r2SCANh run on BKMgO₃ (space group No. 198) finished: theoretical minimum vertical gap between the valence and conduction bands = 6.16 eV, volumetric mass density = 2.58 g cm⁻³, signed distance to the hull of all other phases (positive above) = 1 meV per atom; vs experiment: density 2.543 g/cm³ (powder, X-ray density, X-ray diffraction)
r²SCAN run on scandium platinum silicide Sc₄Pt₇Si₂ (space group No. 55) finished: elastic constant C11 = 255 GPa, elastic constant C12 = 122 GPa, elastic constant C13 = 144 GPa, elastic constant C22 = 253 GPa, elastic constant C23 = 157 GPa, elastic constant C33 = 248 GPa
r2SCAN + spin-orbit coupling run on aluminum vanadate (space group No. 2), electron transport (remark: The electrons are so heavy that they may hop rather than move in bands, which the calculation assumes) finished: absolute Seebeck coefficient S(T = 600 K) at doping level N = 1e+18 cm⁻³ = -860 μV K⁻¹, absolute Seebeck coefficient S(T = 600 K) at doping level N = 1e+19 cm⁻³ = -661 μV K⁻¹, absolute Seebeck coefficient S(T = 600 K) at doping level N = 1e+20 cm⁻³ = -463 μV K⁻¹, absolute Seebeck coefficient S(T = 600 K) at doping level N = 1e+21 cm⁻³ = -264 μV K⁻¹
r²SCAN run on calcium diselenite (space group No. 60) finished: Ca RMS displacement per axis at 298 K = 0.105 Å, Se RMS displacement per axis at 298 K = 0.116 Å, O RMS displacement per axis at 298 K = 0.147 Å
r²SCAN run on SrAg2SeTe (space group P3m1), +3% biaxial strain in the (10-10) plane finished: atomic volume = 28.0 A^3/atom
HSE06 run on Sc-Mo compound ScMo₅ (space group No. 12), -1.5% (001) biaxial strain finished: theoretical band gap Eg = 0.00 eV
r²SCAN run on Y4ZnAl (space group P4/mmm) finished: intraband plasma frequency = 2.21 eV, vF,rms = 3.02 ×10⁵ m/s, resistivity–mean free path product (ρλ) = 31.7 ×10⁻¹⁶ Ω m², lowest plasma frequency ωp = 1.44 eV, highest plasma frequency ωp in any direction = 2.51 eV, resistivity–mean free path product along the best axis = 25.2 ×10⁻¹⁶ Ω m²
r2SCAN shifted to the HSE06 gap run on strontium titanate (space group No. 194) finished: long-wavelength refractive index = 2.17, high-frequency dielectric constant ε∞ = 4.71, index of refraction n for 589 nm light = 2.25, Δn(λ → ∞) = 0.019, birefringence at a wavelength of 589 nm = 0.020, Abbe value = 20; vs experiment: SrTiO3 (Pm-3m): refractive index 2.409 (single crystal, at 589 nm), electronic permittivity 6.1 (from refractive index squared); SrTiO3 (phase not stated): size of the birefringence 0.0024 (single crystal, fully 18O-substituted, approximate low-temperature maximum, under 1.40 kV/cm along [110], rotating analyzer)